We ran DFT (r2SCAN) on orthorhombic SrAu4Si2 [Cmmm] and found that its density of states at the Fermi level with spin-orbit coupling is 0.37 per eV per atom.

We ran r2SCAN+rVV10 on monoclinic Pr2ErIn3Te6 [C2/m] and found that its density of states at the Fermi level with spin-orbit coupling is 0.02 per eV per atom.

We ran DFT (r2SCAN) on Sc13Hf2 [P-1] and found that its density of states at the Fermi level with spin-orbit coupling is 1.16 per eV per atom and its cohesive energy with SOC is 4.19 eV/atom.

We ran DFT (r2SCAN) on tetragonal ScNiIr2 [P4/mmm] and found that its density of states at the Fermi level with spin-orbit coupling is 0.74 per eV per atom and its cohesive energy with SOC is 5.90 eV/atom.

We ran DFT (r2SCAN) on monoclinic In5Ga2Sn2 [C2/m] and found that its density of states at the Fermi level with spin-orbit coupling is 0.33 per eV per atom.

When σ-Ta2Al is calculated with DFT (r2SCAN), the density of states at the Fermi level with spin-orbit coupling is 0.55 per eV per atom and the cohesive energy with SOC is 6.51 eV/atom.

We ran r2SCAN+rVV10 on monoclinic La4Sb2N2Se [C2/m] and found that its density of states at the Fermi level with spin-orbit coupling is 0.16 per eV per atom.

When tetragonal ordered Ta0.2Nb0.8Mo [P4/mmm] is calculated with DFT (r2SCAN), the density of states at the Fermi level with spin-orbit coupling is 0.57 per eV per atom.

We ran DFT (r2SCAN) on monoclinic Mg2In2Sn [C2/c] and found that its density of states at the Fermi level with spin-orbit coupling is 0.37 per eV per atom.

When tetragonal Ta5AlB2 [I4/mcm] is calculated with DFT (r2SCAN), the density of states at the Fermi level with spin-orbit coupling is 0.42 per eV per atom and the cohesive energy with SOC is 7.23 eV/atom.

We ran DFT (r2SCAN) on Ag4Au4In [I4/mmm] and found that its density of states at the Fermi level with spin-orbit coupling is 0.29 per eV per atom.

When orthorhombic MnIrPt14 [Amm2] is calculated with DFT (r2SCAN), the density of states at the Fermi level with spin-orbit coupling is 1.38 per eV per atom and the cohesive energy with SOC is 5.18 eV/atom.

We ran DFT (r2SCAN) on Sc5Co4Pt [P4/mmm] and found that its density of states at the Fermi level with spin-orbit coupling is 0.34 per eV per atom and its cohesive energy with SOC is 4.88 eV/atom.

When rhombohedral LaPdPtIn [R3m] is calculated with DFT (r2SCAN), the density of states at the Fermi level with spin-orbit coupling is 0.51 per eV per atom.

When tetragonal HfTa2Mo [P4/mmm] is calculated with DFT (r2SCAN), the density of states at the Fermi level with spin-orbit coupling is 1.17 per eV per atom.

We ran DFT (r2SCAN) on monoclinic Cu6Au3Zn [P2_1/m] and found that its density of states at the Fermi level with spin-orbit coupling is 0.28 per eV per atom.